Within HSE06 + SOC, CuAuAl2Te4 (I-4) is found to have a undoped conductivity over relaxation time (900 K) of 0.00017 ×10¹⁸ per Ω m s.
TaTe4 (P4/mcc) was studied in HSE06 + SOC, where its undoped conductivity over relaxation time (a, 300 K) equals 81 ×10¹⁸ per Ω m s, its undoped conductivity over relaxation time (a, 600 K) equals 81 ×10¹⁸ per Ω m s, its undoped conductivity over relaxation time (a, 900 K) equals 82 ×10¹⁸ per Ω m s, its undoped conductivity over relaxation time (c, 300 K) equals 220 ×10¹⁸ per Ω m s, its undoped conductivity over relaxation time (c, 600 K) equals 220 ×10¹⁸ per Ω m s and its undoped conductivity over relaxation time (c, 900 K) equals 210 ×10¹⁸ per Ω m s.
Within r2SCAN + SOC, PtS4F (P-1) is found to have a undoped conductivity over relaxation time (best conducting, 900 K) of 0.00013 ×10¹⁸ per Ω m s, a undoped conductivity over relaxation time (second, 900 K) of 8.2e-05 ×10¹⁸ per Ω m s and a undoped conductivity over relaxation time (third, 900 K) of 4.2e-05 ×10¹⁸ per Ω m s.
SrCuSbOSe2 (P2_1/m) was studied in HSE06 + SOC, where its undoped conductivity over relaxation time (best conducting, 900 K) equals 0.00081 ×10¹⁸ per Ω m s, its undoped conductivity over relaxation time (second, 900 K) equals 0.00013 ×10¹⁸ per Ω m s and its undoped conductivity over relaxation time (third, 900 K) equals 1.7e-05 ×10¹⁸ per Ω m s.
Ag2HgGeSe3S (Cm) was studied in HSE06 + SOC, where its undoped conductivity over relaxation time (600 K) equals 0.0012 ×10¹⁸ per Ω m s and its undoped conductivity over relaxation time (900 K) equals 0.036 ×10¹⁸ per Ω m s.
BiCuOS (P4/nmm) was studied in HSE06 + SOC, where its undoped conductivity over relaxation time (600 K) equals 0.00074 ×10¹⁸ per Ω m s and its undoped conductivity over relaxation time (900 K) equals 0.032 ×10¹⁸ per Ω m s.
Li3TbBi2 (P-3m1) was studied in DFT-HSE06, where its undoped conductivity over relaxation time (a, 300 K) equals 0.78 ×10¹⁸ per Ω m s, its undoped conductivity over relaxation time (a, 600 K) equals 2.8 ×10¹⁸ per Ω m s, its undoped conductivity over relaxation time (a, 900 K) equals 5.8 ×10¹⁸ per Ω m s, its undoped conductivity over relaxation time (c, 300 K) equals 2.5 ×10¹⁸ per Ω m s, its undoped conductivity over relaxation time (c, 600 K) equals 7.5 ×10¹⁸ per Ω m s and its undoped conductivity over relaxation time (c, 900 K) equals 13 ×10¹⁸ per Ω m s.
Within HSE06 + SOC, YAgSn2Se4 (P2/m) is found to have a undoped conductivity over relaxation time (600 K) of 0.0013 ×10¹⁸ per Ω m s and a undoped conductivity over relaxation time (900 K) of 0.053 ×10¹⁸ per Ω m s.